HSE06 with spin-orbit coupling where it matters, averaged at 300 K, over all directions predicts that hafnium silicate in I41/amd (carriers: holes) has a mean hole mass in HSE06 of 2.34 mₑ.